DFT results

lead(II) oxide (No. 186) / vdW-DF-cx (remark: doubtful: it relaxed to a cell whose proportions differ from the given one's by over 8%) / cell volume V (Z = 2) 84.75 Å³ / volume per atom 21.19 Å³